{"compound": "AcScF₆", "space_group": "R-3", "system": "hydrogen interstitial, at the defect's most favorable μ limit", "method": "r2SCAN with HSE06 band edges", "formation energy at the VBM for charge state +1 [eV]": -3.92, "formation energy at the VBM for charge state 0 [eV]": 2.96, "formation energy at the VBM for charge state -1 [eV]": 8.54}
{"compound": "GeAs₂Te₄", "space_group": "R-3m", "system": "arsenic vacancy, at the defect's most favorable μ limit", "method": "r2SCAN+rVV10 with HSE06 band edges", "formation energy at the VBM for charge state +1 [eV]": 0.95, "formation energy at the VBM for charge state 0 [eV]": 0.25, "formation energy at the VBM for charge state -1 [eV]": 0.25, "formation energy at the VBM for charge state -2 [eV]": 0.26, "formation energy at the VBM for charge state -3 [eV]": 0.27}